PtSi [P213]
functional: DFT (PBE)
volume of the unit cell (Z = 4): 121.6 Å³

Zn4BiSe2Cl [I4/mmm]
functional: SCAN+rVV10
volume of the unit cell: 320.2 Å³
number of formula units Z: 2

Cu2ZnSnS4 [I-4]
functional: HSE06 hybrid DFT
volume of the unit cell (Z = 2): 323.4 Å³

Y2HfIn3 [P4/mmm]
functional: DFT (PBEsol)
volume of the unit cell (Z = 1): 141.4 Å³

CaGa2Sb2O7 [R32]
functional: r2SCAN meta-GGA
volume of the unit cell (hexagonal axes, Z = 3): 571.0 Å³

RuSi2 [Fm-3m]
functional: DFT (PBEsol)
volume of the unit cell: 178.4 Å³
number of formula units Z: 4
volume per atom: 14.87 Å³

IrTl2BiO8 [Cmmm]
functional: SCAN+rVV10
volume of the unit cell (Z = 2): 323.9 Å³

MnV2S6 [C2/m]
functional: r²SCAN+rVV10
volume of the unit cell (18 atoms): 328.9 Å³

Ti [Fm-3m]
functional: DFT (PBE)
volume of the unit cell (4 atoms): 69.36 Å³

ordered Ta0.3Nb0.7 [C2/m]
functional: r2SCAN meta-GGA
volume of the unit cell: 360.6 Å³
number of atoms in the cell: 20

NaCuCr2S4 [Ima2]
functional: r2SCAN meta-GGA
volume of the unit cell (32 atoms): 542.1 Å³
volume per atom: 16.94 Å³

Ni5CuSb2 [I4/mmm]
functional: r2SCAN meta-GGA
volume of the unit cell (16 atoms): 205.6 Å³

Ti2PdN [R-3m]
functional: DFT (PBEsol)
volume of the unit cell (hexagonal axes, 12 atoms): 149.0 Å³

Cs2CaMgAs2 [P-4m2]
functional: vdW-DF3-opt1
volume of the unit cell: 193.6 Å³
number of formula units Z: 1

Na2Zn3F8 [C2/m]
functional: r2SCAN meta-GGA
volume of the unit cell (Z = 2): 334.9 Å³

NaUVO6 [P3]
functional: r2SCAN meta-GGA
volume of the unit cell (9 atoms): 121.7 Å³

InAl2N3 [Cm]
functional: PET-OMAD-S (machine-learned potential)
volume of the unit cell: 289.4 Å³
number of atoms in the cell: 24
volume per atom: 12.06 Å³

In7BP6As2 [Pm]
functional: GFN1-xTB (tight binding)
volume of the unit cell: 397.1 Å³
number of atoms in the cell: 16

Sc6Nb3C8 [P1]
functional: r2SCAN meta-GGA
volume of the unit cell (Z = 1): 219.3 Å³

La2CuAgPt4Zn4 [P2/m]
functional: vdW-DF3-opt1
volume of the unit cell: 212.3 Å³
number of atoms in the cell: 12
volume per atom: 17.69 Å³

Bi3PO7 [P-1]
functional: SevenNet-0+D3(BJ) (machine-learned potential)
volume of the unit cell (22 atoms): 288.2 Å³

Li4SrAs2 [R-3m]
functional: r²SCAN+SOC
volume of the unit cell (hexagonal axes): 403.3 Å³
number of formula units Z: 3

PtNb2S6 [C2/m]
functional: rev-vdW-DF2
volume of the unit cell (18 atoms): 344.9 Å³
volume per atom: 19.16 Å³

CoPd2PtTe6 [R-3]
functional: AM05
volume of the unit cell (hexagonal axes, 30 atoms): 668.4 Å³

LiCoOSe [R3m]
functional: DFT (PBEsol)
volume of the unit cell (hexagonal axes): 148.1 Å³
number of formula units Z: 3

C6H8N2O2 [P21/c]
functional: r²SCAN+D3(BJ)
volume of the unit cell (Z = 2): 303.7 Å³
volume per atom: 8.436 Å³

Co2CuPtAl4 [P1]
functional: PET-OMAD-S (machine-learned potential)
volume of the unit cell: 101.8 Å³
number of formula units Z: 1

HgInGaTe4 [C2]
functional: DFT (PBEsol)
volume of the unit cell (14 atoms): 455.1 Å³

Cs2Na10Pt13Cu10 [C2/m]
functional: DFT (PBEsol)
volume of the unit cell: 1322 Å³
number of formula units Z: 2

wurtzite-stannite Cu2ZnSiS4
functional: OFR2
volume of the unit cell (Z = 2): 282.9 Å³

CsBeBrCl2 [Cc]
functional: r2SCAN meta-GGA
volume of the unit cell (Z = 4): 627.8 Å³

HfTi2Fe6Sn3 [Immm]
functional: DFT (PBEsol)
volume of the unit cell (Z = 2): 327.1 Å³